Simulation summary

Cu2ZrP2 in P-3m1, No. 164, +3% uniaxial strain along [0001]
functional: HSE06
lowest optical phonon at the zone centre (negative if imaginary): 110.6 cm⁻¹

KRbH2F4 in I422, at 8 GPa
functional: r2SCAN+D3(BJ)-ATM
lowest optical phonon at the zone centre (negative if imaginary): 38.72 cm⁻¹
mean electronic relative permittivity: 2.043
long-wavelength refractive index (mean over directions): 1.429
birefringence (extraordinary less ordinary index): -0.017

Cd2SSe in Pmm2, No. 25
functional: r²SCAN
lowest optical phonon at the zone centre (negative if imaginary): 31.89 cm⁻¹
mean lattice thermal conductivity at 300 K: 6.845 W/(m K)
mean lattice thermal conductivity at 300 K with a single isotope of each element: 7.014 W/(m K)

CdZnSi2P4 in I-4, No. 82
functional: PBEsol
lowest optical phonon at the zone centre (negative if imaginary): 78.98 cm⁻¹
mean electronic relative permittivity: 11.07
mean lattice thermal conductivity at 300 K: 15.29 W/(m K)
lattice thermal conductivity across the c axis at 300 K: 15.59 W/(m K)
lattice thermal conductivity along the c axis at 300 K: 14.69 W/(m K)
mean lattice thermal conductivity at 300 K with a single isotope of each element: 15.85 W/(m K)

Sr3CaF8 in I4/mmm, No. 139
functional: HSE06
lowest optical phonon at the zone centre (negative if imaginary): 110.2 cm⁻¹

FeCd2Ag in P4/mmm
functional: PBEsol
lowest optical phonon at the zone centre (negative if imaginary): 80.51 cm⁻¹

LaH2Br in R-3m, No. 166
functional: r2SCAN+D3(BJ)
lowest optical phonon at the zone centre (negative if imaginary): 42.20 cm⁻¹

CaZrIr2 in P4/mmm, -1.5% biaxial strain in the (001) plane
functional: r²SCAN
lowest optical phonon at the zone centre (negative if imaginary): 88.19 cm⁻¹